When Al₄AsS₃ in No. 139 is calculated with SevenNet-0 (machine-learned potential), the lowest optical-branch frequency at the BZ center (negative for an imaginary mode) is -161.9 cm⁻¹.

When WMoRu₅Ag in No. 38 is calculated with SevenNet-0 (machine-learned potential), the lowest optical-branch frequency at the BZ center (negative for an imaginary mode) is 39.57 cm⁻¹.